| compound | symmetry | case | method | remark | result |
|---|---|---|---|---|---|
| MgHg$_{2}$S$_{3}$ | Imm2, No. 44 | (1 0 0) surface plane, MgHg$_{2}$S$_{3}$-terminated, with MgHg$_{2}$S$_{3}$ beneath, from the bulk band edges | HSE | - | surface EA 4.8 eV |
| Hf$_{4}$GaGeSi$_{2}$ | P$\bar{6}$m2, No. 187 | - | PET-MAD-S 1.6 (machine-learned potential) | - | Hill shear modulus 44.36 GPa; VRH-averaged elastic modulus E 117.0 GPa; single-crystal elastic constant C11 131.8 GPa; single-crystal elastic constant C12 87.05 GPa; single-crystal elastic constant C13 92.88 GPa; single-crystal elastic constant C33 165.6 GPa |
| Sr3In8Ga3 | Immm | - | r²SCAN | - | absorption cross section per unit volume of a small sphere in water from 400 to 700 nm 12 μm²/μm³; absorption cross section per unit volume of a small sphere in water from 700 to 1350 nm 4.0 μm²/μm³ |
| CsNiNp$_{2}$S$_{4}$ | Cmcm, No. 63 | - | r²SCAN | - | volume magnetization μ$_{0M}$ 0.41 T; spin polarization P at the Fermi energy 100 % |
| YCuTe$_{2}$ | P2/m, No. 10 | - | r2SCAN+rVV10 | - | energy separation between the two highest valence bands 0.00 eV |
| Sr$_{2}$CdBi$_{2}$ | Cmc2$_{1}$, No. 36 | - | rev-vdW-DF2 | doubtful: it includes the strain energy of another functional's geometry | formation energy -0.7 eV per atom |
| Nb$_{4}$AuC$_{2}$Sb | P$\bar{6}$m2, No. 187 | 121Sb Mössbauer spectrum | r²SCAN | - | Sb isomer shift relative to InSb 0.63 mm/s; quadrupolar coupling constant at the Sb nucleus 6.77 mm/s; principal component of the electric field gradient at the antimony site -15.4 ×10²¹ V/m²; antimony electric field gradient (EFG) asymmetry parameter 0.00 |
| C$_{30}$H$_{44}$P$_{2}$PtS$_{2}$ | P$\bar{1}$, No. 2 | - | r2SCAN+rVV10 | - | electron effective mass for density of states calculations 7.5 m_e; effective density of states at the conduction band edge at 300 K 5.1e+20 cm^-3; splitting between the lowest and second-lowest conduction bands 0.21 eV; m$_{h}$ 9.5 m_e; density of states effective mass of holes 11 m_e; N$_{v}$ at 300 K 9.7e+20 cm^-3 |
| FeGaTeO$_{6}$ | P$\bar{3}$1c, No. 163 | at T = 600 K | r2SCAN+U | - | lattice thermal conductivity 4.5 W/m-K; lattice thermal conductivity without isotope scattering 4.5 W/m-K; phonon thermal conductivity for a grain size of 100 nm 3.6 W/m-K; thermal diffusivity of the lattice 1.3 mm²/s; isochoric heat capacity per unit volume 3.58 MJ/(m³ K); heat-capacity-weighted relative anharmonic linewidth (% of phonon frequency) 3.3 |
| ZrCuGeAs | P4/nmm | - | r²SCAN | - | principal component of the electric field gradient at the arsenic site 8.86 ×10²¹ V/m²; arsenic electric field gradient (EFG) asymmetry parameter 0.00; magnitude of the As quadrupole coupling constant 66.6 MHz; frequency of the uppermost As NQR line 33.3 MHz |
| Ca$_{9}$Ge$_{3}$N$_{2}$ | P$\bar{3}$m1, No. 164 | (0001) surface plane, Ge-terminated, with 3 Ca beneath | r²SCAN | - | shift of the outer Ge atoms toward the vacuum, relative to the slab midplane -0.18 Å |
| PtSnS | Pca2$_{1}$, No. 29 | electrons | HSE06 + spin-orbit coupling | - | thermoelectric power at 900 K and a carrier density of 1e+18 cm⁻³ -594 uV/K; thermoelectric power at 900 K and a carrier density of 1e+19 cm⁻³ -431 uV/K; thermoelectric power at 900 K and a carrier density of 1e+20 cm⁻³ -248 uV/K; thermoelectric power at 900 K and a carrier density of 1e+21 cm⁻³ -113 uV/K |
| V$_{3}$Mn$_{4}$Ge | Pmmm, No. 47 | - | r²SCAN | - | reflectance at a wavelength of 450 nm 50 %; reflectance at a wavelength of 550 nm 50 %; reflectance at a wavelength of 633 nm 53 %; reflectance at a wavelength of 650 nm 53 % |
| LiBi2 | Pnnm | - | r²SCAN | - | volume per atom 29 Å³/atom |
| amorphous Al$_{0.6}$Si$_{0.4}$O$_{1.7}$/ML MoS$_{2}$ interface | - | - | r2SCAN with hybrid band edges | a learned potential made the glass; this method failed its lab check | electron barrier from MoS$_{2}$ into Al$_{0.6}$Si$_{0.4}$O$_{1.7}$ 2.426 eV; hole barrier from MoS$_{2}$ into Al$_{0.6}$Si$_{0.4}$O$_{1.7}$ 3.625 eV |
| MnFeS2 | P-4m2 | - | r2SCAN+rVV10 | - | in-plane (ab) electron effective mass 1.0 m_e; electron effective mass m$_{e}$* along the c direction 1.3 m_e |